Task: estimate the HSE06 result for cubic Li<sub>6</sub>NBr<sub>3</sub> (Fm-3m).
Answer: formation energy from the elements -1.13 eV/atom

Q: What does r²SCAN give for trigonal CdTi(BO<sub>3</sub>)<sub>2</sub> (P312)?
A: The magnetization M is 0.00 Bohr magnetons per atom.

Task: estimate the SevenNet-l3i5 (machine-learned potential) result for orthorhombic RuNbO<sub>4</sub> (Cmmm).
Answer: volume per atom 11.5 Å3/atom

Q: What does HSE06 give for monoclinic HgGa<sub>2</sub>O<sub>2</sub>Se<sub>2</sub> (P2<sub>1</sub>)?
A: The theoretical minimum direct band gap is 1.72 eV.